DFT results

compound	symmetry	case	functional	single-grain lattice thermal conductivity κl (a axis, 100 nm grain) [W/mK]	grain-interior phonon thermal conductivity parallel to b at 100 nm grain size [W/mK]	phonon thermal conductivity in the c direction inside one 100 nm grain [W/mK]
monoclinic BaMg3GeN4	Cm, #8	temperature: 300 K	r²SCAN	3.2	6.8	3.1
r-BN	R3m, #160	temperature: 600 K	r²SCAN+rVV10	130	130	2.6
rhombohedral Cs3Sc2Cl9	R-3c, #167	temperature: 300 K	r²SCAN+rVV10	0.51	0.51	0.60
Ac2SiI2	R-3m	at 300 K	r²SCAN+rVV10	2.7	2.7	0.43
monoclinic RhSnTe	P21/c, #14	temperature: 300 K	r²SCAN	5.6	7.0	6.1
ScAl(BO3)2	R-3	at 300 K	r²SCAN	15	15	12
monoclinic PdP2	C2/c, #15	temperature: 300 K	r²SCAN	12	18	19
matlockite-type YOCl	-	temperature: 300 K	r²SCAN	5.9	5.9	1.4
CuAsO4	C2/m	at 600 K	r²SCAN+rVV10	3.5	32	10
orthorhombic ZnGeAsP	I212121, #24	temperature: 300 K	r²SCAN	7.6	8.1	6.8
orthorhombic ZnBeTe2	Pmn21, #31	temperature: 300 K	r²SCAN+rVV10	8.9	6.1	6.3
orthorhombic TbMnO3	-	temperature: 300 K	r²SCAN+U	3.5	5.1	3.8